| Compound | Space group | Theory | Remark | Result |
|---|---|---|---|---|
| MnCl3 | R-3 | LDA+U | - | magnetic moment per formula unit 4.0 μB |
| KPt5 | P6/mmm | r²SCAN | - | total spin moment 0.00 μB/formula unit |
| Nb3Rh8Pd5 | C2/m | r²SCAN | - | magnetic moment 0.00 μB per formula unit |
| Cu2Se | P43212 | r²SCAN | - | total magnetic moment 0.00 μB per formula unit |
| PbSnO4 | P2/c | r2SCAN+rVV10 | - | magnetic moment 0.00 μB/formula unit |
| ZnIn2TeSe3 | P2/m | r2SCAN+rVV10 | - | magnetic moment 0.00 μB per formula unit |
| Mg8Cd4Zn3BeS16 | I-4m2 | r2SCANh | - | net moment 0.00 μB per formula unit |
| FeZn2 | Cmcm | HSE06 | - | magnetic moment 2.66 μB/formula unit |
| LaCo2GeN | Cmcm | GGA-PBEsol | other calculations of this phase find no net moment | net magnetic moment per formula unit 0.66 μB |
| Ca10Ti9H4O26 | Pm | r²SCAN | - | total spin moment 0.00 μB/formula unit |
| ThOF2 | Pm | r²SCAN | - | magnetic moment 0.00 μB/formula unit |
| Zr2RuGe2 | C2/m | r²SCAN | - | total magnetic moment 0.00 μB per formula unit |
| MnRu | P4/mmm | PBEsol+SOC | - | magnetic moment per formula unit 0.00 μB |
| CsKMnF4 | I4mm | HSE06 | other calculations of this phase find no net moment | net moment per formula unit 5.00 μB |
| ScVO3 | R3c | PBEsol+SOC | another spin order may be lower | net magnetic moment per formula unit 2.0 μB |
| TaVO4 | P-421m | GGA-PBEsol | other calculations of this phase find no net moment | net moment 2.00 μB/formula unit |
| Sb3AsTe6 | Pmc21 | r2SCAN+rVV10 | - | magnetic moment 0.00 μB/formula unit |
| Cr3Ga | R-3m | r2SCAN+rVV10 | - | total spin moment 0.00 μB per formula unit |
| Cs2CuBr4 | Pnma | r2SCAN+rVV10 | - | net moment 0.00 μB/formula unit |
| cubic Sc2O3 | Ia-3 | r2SCAN0 | - | net moment per formula unit 0.00 μB |
| LuPt5P | P4/mmm | r²SCAN | - | net moment per formula unit 0.00 μB |
| Ta2NiB2 | Immm | r²SCAN | - | magnetic moment per formula unit 0.00 μB |
| Ca3Si8P14 | P21/c | r²SCAN | - | total spin moment 0.00 μB per formula unit |
| CeMnOTe2 | C2/m | GGA-PBEsol | another spin order may be lower | magnetic moment per formula unit 4.41 μB |
| Y2O2Se | P-3m1 | r²SCAN | - | net magnetic moment 0.00 μB/formula unit |
| BaCu2O2 | Fmmm | HSE06 | - | magnetic moment 0.00 μB per formula unit |
| MgFeO2 | P4/mmm | LDA | another spin order may be lower | net magnetic moment 3.81 μB/formula unit |
| MnVSe3F | Cm | r2SCAN+rVV10 | the magnetic order is undecided | net moment 5.01 μB per formula unit |
| NiNb3S6 | P6322 | r²SCAN | - | net magnetic moment 0.00 μB per formula unit |
| RbSmCdTe3 | Cmcm | GGA-PBE | 4f moments left out | total spin moment 0.00 μB/formula unit |
| ZnFeSe2 | P-4m2 | GGA-PBE | not the ground state | net magnetic moment per formula unit 3.94 μB |
| Ga3AlAs4 | I-42m | r²SCAN | - | total magnetic moment 0.00 μB per formula unit |